Ca-Au-Al compound CaAu2Al3 (space group C2/m) by r2SCAN meta-GGA -> magnetic moment per formula unit 0.00 μB
lithium silicide LiSi (space group I4_1/a) by DFT (PBE) -> magnetic moment per formula unit 0.00 μB